DFT results

* ordered Ta0.25Nb0.75B [Cm]: N12 unit cell volume (16 atoms) 180.7 Å³, volume per atom 11.30 Å³
* CaCo2N2 [I4/mcm]: r2SCAN volume of the unit cell 274.2 Å³, number of atoms in the cell 20
* lanthanum scandate [P3m1]: LDA cell volume V 66.28 Å³, number of formula units Z 1
* PbZn3Te4 [R3m]: PBEsol unit cell volume (hexagonal axes, 24 atoms) 757.4 Å³, volume per atom 31.56 Å³